* Ca2PtCuAl4 (No. 6): PBEsol cell volume 151.8 Å³, number of atoms in the cell 8
* TiCo2Ni (No. 123): optB88-vdW volume of the unit cell (4 atoms) 46.26 Å³
* YCu4ZnGa2 (No. 166): r²SCAN volume of the unit cell (hexagonal axes) 364.8 Å³, number of formula units Z 3
* Bi2Se (No. 164): GFN1-xTB (tight binding) volume of the conventional unit cell 259.0 Å³, number of atoms in the cell 9
* ordered SiS0.25Se1.75 (No. 5): PET-MAD-S 1.6 (machine-learned potential) volume of the conventional unit cell 616.6 Å³, number of atoms in the cell 24
* B2 ScZn (No. 221): PBEsol unit cell volume 35.98 Å³, number of formula units Z 1
* Cs2U3Se8 (No. 12): r2SCAN+rVV10 volume of the unit cell (Z = 2) 986.4 Å³, volume per atom 37.94 Å³
* Sr2CaLaNi8 (No. 160): r²SCAN unit-cell volume (hexagonal axes) 579.7 Å³, number of atoms in the cell 36
* monoclinic Li2CO3: r²SCAN conventional cell volume 232.3 Å³, number of atoms in the cell 24
* ThCr2Si2-type ScCo2Si2: PBEsol unit cell volume 132.4 Å³, number of atoms in the cell 10, volume per atom 13.24 Å³
* SnGe12Si3 (No. 156): PBEsol unit cell volume 366.0 Å³, number of formula units Z 1
* Ca3Al3Sn2SbO14 (No. 150): MACE-MPA-0 (machine-learned potential) volume of the unit cell (23 atoms) 305.4 Å³
* LaMn2O6 (No. 162): r2SCAN+U cell volume V 109.9 Å³, number of formula units Z 1
* GaAlO3 (No. 161): r²SCAN unit cell volume (hexagonal axes) 271.2 Å³, number of formula units Z 6
* La2ScO2 (No. 139): LDA (remark: doubtful: it relaxed to a cell whose proportions differ from the given one's by over 8%) volume of the unit cell 246.7 Å³, number of atoms in the cell 10
* KScRu2O6 (No. 44): SevenNet-l3i5 (machine-learned potential) volume of the unit cell 235.6 Å³, number of atoms in the cell 20, volume per atom 11.78 Å³
* WO3 (Im-3): HSE06 (remark: doubtful) unit cell volume (32 atoms) 433.0 Å³
* LiCaPrBONTe2 (No. 5): r2SCAN+rVV10 unit cell volume (Z = 4) 689.9 Å³
* Ta5SbSe3 (No. 8): r2SCAN+rVV10 unit cell volume 340.2 Å³, number of atoms in the cell 18, volume per atom 18.90 Å³
* Sc3AsTe2 (No. 15): r²SCAN cell volume 572.0 Å³, number of atoms in the cell 24, volume per atom 23.83 Å³
* Zn2Cu3Ge (R-3m): PET-OMat-S (machine-learned potential) unit cell volume (hexagonal axes, 18 atoms) 249.9 Å³
* Sc3Ni2Cd (No. 123): r²SCAN volume of the conventional unit cell (6 atoms) 105.8 Å³
* V5Mo2 (No. 12): PBEsol unit cell volume 190.1 Å³, number of atoms in the cell 14
* ZrTa3SiGe3Te4 (No. 8): HSE06+D3(BJ) unit cell volume 486.6 Å³, number of atoms in the cell 24
* ZrNbCr4 (No. 216): MACE-MPA-0 (machine-learned potential) volume of the unit cell 352.1 Å³, number of formula units Z 4
* SiGe5C2 (P3m1): GFN1-xTB (tight binding) cell volume (16 atoms) 291.3 Å³
* LaScMg2 (No. 225): r²SCAN volume of the conventional unit cell 436.0 Å³, number of formula units Z 4
* Cs2AuF (No. 166): r2SCAN+rVV10 cell volume V (hexagonal axes) 407.4 Å³, number of atoms in the cell 12, volume per atom 33.95 Å³
* Cu3TaSeS2Te (No. 8): optB88-vdW cell volume V 369.5 Å³, number of formula units Z 2
* LaGa3Al (No. 107): MACE-MPA-0 (machine-learned potential) unit cell volume (Z = 2) 207.0 Å³, volume per atom 20.70 Å³
* Cu3Pt (No. 221): r²SCAN unit cell volume 50.52 Å³, number of formula units Z 1
* ordered Hf0.5Zr0.5O2 (No. 119): PBEsol volume of the unit cell 167.0 Å³, number of atoms in the cell 12